- orthorhombic Ga2Zn2Cu7 in Imm2: DFT-r2SCAN states at the Fermi level per eV per atom of its element (Cu 3d) 0.088, states at the Fermi level per eV per atom of its element (Zn 3d) 0.008, states at the Fermi level per eV per atom of its element (Ga 4s) 0.078, states at the Fermi level per eV per atom of its element (Ga 4p) 0.45
- orthorhombic Al2RhNi in Pmma: DFT-r2SCAN states at the Fermi level per eV per atom of its element (Ni 3d) 0.67, states at the Fermi level per eV per atom of its element (Rh 4d) 0.39, states at the Fermi level per eV per atom of its element (Al 3p) 0.22
- orthorhombic Co3Y3Si7 in Amm2: DFT-r2SCAN states at the Fermi level per eV per atom of its element (Y 4d) 0.47, states at the Fermi level per eV per atom of its element (Co 3d) 0.68, states at the Fermi level per eV per atom of its element (Si 3p) 0.21
- orthorhombic ZnRhY in Cmcm: DFT-r2SCAN states at the Fermi level per eV per atom of its element (Y 4d) 0.73, states at the Fermi level per eV per atom of its element (Rh 4d) 0.29, states at the Fermi level per eV per atom of its element (Zn 3d) 0.012